crystal  symmetry  method  reflectance (λ = 450 nm) [%]  reflectance (λ = 550 nm) [%]  reflectance (λ = 633 nm) [%]  reflectance (λ = 650 nm) [%]
Mo3 Ta1 V1 W1  P2<sub>1</sub>/m, #11  DFT-r2SCAN  58  58  59  60
In2 Rh4 Sc1 Zn1  P4/mmm, #123  DFT-r2SCAN  49  52  54  53
AgBiSnSe4  Imma  r2SCAN+rVV10  40  36  32  31
In2 Sc1 Zr1  P4/mmm, #123  DFT-r2SCAN  48  47  47  47
Ge5 Ir3 Tb2  Ibam, #72  DFT-r2SCAN  43  42  42  43
Mo1 N1 Ta1  P4/nmm, #129  DFT-r2SCAN  45  55  61  62
Ag1 Ge1 Si2 Sr2  Fmmm, #69  DFT-r2SCAN  46  42  39  39
Ga1 Pt1 Ti2  P4/mmm, #123  DFT-r2SCAN  45  52  54  55
Pd2 Pt1 Sn3 Y3  P-62m, #189  DFT-r2SCAN  45  45  52  55
Ag1 Ca1 Ga1  Imm2, #44  DFT-r2SCAN  63  63  61  62
Ba1 Sb2  P2<sub>1</sub>/m, #11  r2SCAN+rVV10  44  41  41  40
Ca2 Ge4 Ni3 Pd1  P-4m2, #115  DFT-r2SCAN  46  55  63  65
Ti2AgAu  P4mm  DFT-r2SCAN  46  61  62  63
Ca2 Cu1 N1 Ni1  P4/mmm, #123  DFT-r2SCAN  48  47  50  51
Cu1 Hf2 Mo1  Fm-3m, #225  DFT-r2SCAN  44  61  62  63
C15 Laves phase CeMg2  Fd-3m  DFT-r2SCAN  53  60  68  68